When Rb2ThBr6 [I4/m] is calculated with r2SCAN+rVV10, the volume of the unit cell is 660.2 Å³, the number of atoms in the cell is 18 and the volume per atom is 36.68 Å³.
We ran HSE06+D3 on defect chalcopyrite mercury gallium selenide and found that its volume of the unit cell is 345.8 Å³, its number of atoms in the cell is 14 and its volume per atom is 24.70 Å³.
We ran DFT (r2SCAN) on ordered CdS0.5Se0.5 [Cm] and found that its volume of the unit cell (16 atoms) is 434.4 Å³.
We ran DFT-PBEsol on Cu2CdSnTe4 [Aem2] (remark: doubtful: it relaxed to a cell whose proportions differ from the given one's by over 8%) and found that its volume of the unit cell (32 atoms) is 946.1 Å³ and its volume per atom is 29.57 Å³.
When Hf2TiNiSi4 [Pm] is calculated with PET-MAD-S 1.6 (machine-learned potential), the volume of the unit cell (Z = 1) is 123.7 Å³.
We ran SG4 on MgPb3Sn2S6 [P3m1] and found that its volume of the unit cell (Z = 1) is 281.5 Å³.
When IrRe3 [Pm-3m] is calculated with SOGGA, the volume of the unit cell (4 atoms) is 57.08 Å³.
When In3AlP4 [Pmm2] is calculated with HISS, the volume of the unit cell is 190.8 Å³ and the number of formula units Z is 1.
We ran DFT-PBE on A15-type V3Ge and found that its volume of the unit cell is 108.0 Å³ and its number of formula units Z is 2.
When corundum-type titanium sesquioxide is calculated with optB88-vdW, the volume of the unit cell (hexagonal axes) is 312.9 Å³ and the number of formula units Z is 6.
When CuNiGe4 [R-3m] is calculated with SevenNet-l3i5 (machine-learned potential), the volume of the unit cell (hexagonal axes, 18 atoms) is 294.6 Å³.
When GaPH2I2 [C2221] is calculated with DFT (r2SCAN), the volume of the unit cell is 697.4 Å³ and the number of formula units Z is 4.
When CdZnTe2 [P-4m2] is calculated with MACE-MPA-0 (machine-learned potential), the volume of the unit cell is 132.7 Å³ and the number of formula units Z is 1.
When CdZn3Si2O8 [R-3m] is calculated with PET-OMAD-S (machine-learned potential), the volume of the unit cell (hexagonal axes) is 429.4 Å³ and the number of formula units Z is 3.
We ran GFN1-xTB (tight binding) on brookite titania [Pbca] and found that its volume of the unit cell is 230.4 Å³ and its number of atoms in the cell is 24.
When FeNi2 [Immm] is calculated with DFT (r2SCAN), the volume of the unit cell (Z = 2) is 65.70 Å³.